Computed values

crystal, symmetry, theory, result
L10 PdCu, -, PET-OMAD-S (machine-learned potential), conventional cell volume (2 atoms) 25.97 Å³
GeO(SO4), C2/c, r²SCAN, cell volume (28 atoms) 310.5 Å³
Ag2SnH6, Fm-3m, r²SCAN, unit cell volume (36 atoms) 396.7 Å³
Al₄PAs₃, "Pmm2, orthorhombic", AM05, unit cell volume 180.0 Å³; number of formula units Z 1
Cd₄S₂SeTe, "R3m, rhombohedral", r²SCAN, "unit cell volume (hexagonal axes, 24 atoms) 684.6 Å³"
niobium dicarbide, "P6/mmm, hexagonal", PBEsol, volume of the conventional unit cell 26.27 Å³; number of formula units Z 1
In₂Ni, "Fm-3m, cubic", r²SCAN, cell volume V 234.2 Å³; number of formula units Z 4
PtLi₂Se₂, "Immm, orthorhombic", r2SCAN+rVV10, unit-cell volume (Z = 2) 208.1 Å³
Ta₂TiHfB₄, "Pmm2, orthorhombic", r²SCAN, cell volume V 91.68 Å³; number of atoms in the cell 8
Li₈GeO₆, "P6₃cm, hexagonal", MACE-MPA-0+D3(BJ) (machine-learned potential), unit cell volume (30 atoms) 280.0 Å³; volume per atom 9.332 Å³
PtSrSi₂Ge, "I4mm, tetragonal", HSE06, unit cell volume 191.1 Å³; number of atoms in the cell 10
Tl₂Li₄CSe, "R-3m, rhombohedral", PBE, unit cell volume (hexagonal axes) 460.1 Å³; number of formula units Z 3; volume per atom 19.17 Å³
Y4Co5Ru, C2, r²SCAN, conventional cell volume (20 atoms) 366.8 Å³; volume per atom 18.34 Å³
InCd₂AgS₄, "I-42m, tetragonal", r2SCAN+rVV10, unit cell volume 394.2 Å³; number of formula units Z 2; volume per atom 24.64 Å³
AlIn₆P₇, "R3m, rhombohedral", PET-OMAD-S (machine-learned potential), "unit cell volume (hexagonal axes, Z = 3) 1035 Å³; volume per atom 24.65 Å³"
Ti3Mo3Al2C4, P3m1, r²SCAN, conventional cell volume 148.5 Å³; number of formula units Z 1
AlInSc₃N₅, "R3m, rhombohedral", MS1, unit-cell volume (hexagonal axes) 334.9 Å³; number of formula units Z 3
Ga₄Mn, "Im-3m, cubic", PET-OMat-S (machine-learned potential), volume of the conventional unit cell 176.6 Å³; number of formula units Z 2; volume per atom 17.66 Å³
A15 PtTi₃, -, r2SCAN+rVV10, unit cell volume 126.4 Å³; number of atoms in the cell 8
calcium metatantalate, "C2/m, monoclinic", SevenNet-l3i5 (machine-learned potential), unit-cell volume (Z = 2) 255.5 Å³; volume per atom 14.19 Å³
Al₂Ir₂Fe₂MnTi, "Fmm2, orthorhombic", PET-OMat-S (machine-learned potential), cell volume 831.5 Å³; number of atoms in the cell 64; volume per atom 12.99 Å³
orthorhombic lead(II) bromide, -, HSE06+D3, unit cell volume (Z = 4) 353.4 Å³; volume per atom 29.45 Å³
Ag₂Au₃, "P4/m, tetragonal", PET-OMAD-S (machine-learned potential), volume of the unit cell (Z = 2) 168.1 Å³; volume per atom 16.81 Å³
MnCr3O6, P21, r2SCAN+U, volume of the conventional unit cell (20 atoms) 196.8 Å³